Computed values

DFT (PBEsol) predicts that L12 TiNi3 (Pm-3m) has a unit cell volume (4 atoms) of 45.04 Å³ and a volume per atom of 11.26 Å³.